{"formula": "intermetallic Cd2CoSn", "sg": "P63/mmc", "xc": "MACE-MPA-0 (machine-learned potential)", "lowest zone-center optical phonon frequency (negative if imaginary) [1/cm]": 63.38}
{"formula": "1T-silicon ditelluride", "case": "-1% [11-20] uniaxial strain", "xc": "rVV10", "lowest zone-center optical phonon frequency (negative if imaginary) [1/cm]": 76.71}
{"formula": "LaBiGa2O6 (lanthanum bismuth gallium oxide)", "sg": "Imm2", "xc": "r2SCAN", "lowest zone-center optical phonon frequency (negative if imaginary) [1/cm]": 51.33, "direction-averaged optical dielectric constant": 5.309, "orientationally averaged refractive index in the long-wavelength limit": 2.304}
{"formula": "intermetallic TaW3Ru2", "sg": "Cmm2", "xc": "PET-MAD-S 1.6 (machine-learned potential)", "lowest zone-center optical phonon frequency (negative if imaginary) [1/cm]": -110.3}
{"formula": "InGaS2 (indium gallium sulfide)", "sg": "R3m", "case": "-1% [0001] uniaxial strain", "xc": "rVV10", "lowest zone-center optical phonon frequency (negative if imaginary) [1/cm]": 24.63}
{"formula": "TiCu2Al", "sg": "Fm-3m", "case": "-1% biaxial strain in the (110) plane", "xc": "HSE06", "lowest zone-center optical phonon frequency (negative if imaginary) [1/cm]": 144.9}
{"formula": "ScPS", "sg": "P4/nmm", "xc": "LDA", "remark": "doubtful", "lowest zone-center optical phonon frequency (negative if imaginary) [1/cm]": -205.5}
{"formula": "In2Ga2Se3Te", "sg": "Cm", "case": "+1% biaxial strain in the (100) plane", "xc": "SevenNet-0+D3(BJ) (machine-learned potential)", "lowest zone-center optical phonon frequency (negative if imaginary) [1/cm]": 26.68}
{"formula": "LiHg2TlTe2Se2", "sg": "C2", "xc": "GAM", "lowest zone-center optical phonon frequency (negative if imaginary) [1/cm]": 21.18}
{"formula": "intermetallic WRuCu2", "sg": "Cmcm", "xc": "PBEsol", "lowest zone-center optical phonon frequency (negative if imaginary) [1/cm]": 36.46}
{"formula": "Ga3BN2As2", "sg": "Cm", "xc": "r2SCAN", "lowest zone-center optical phonon frequency (negative if imaginary) [1/cm]": 89.86}
{"formula": "VNbMoP3 (vanadium niobium molybdenum phosphide)", "sg": "R3", "case": "(0001)-plane biaxial strain: +0.8%", "xc": "SevenNet-0 (machine-learned potential)", "lowest zone-center optical phonon frequency (negative if imaginary) [1/cm]": 105.0}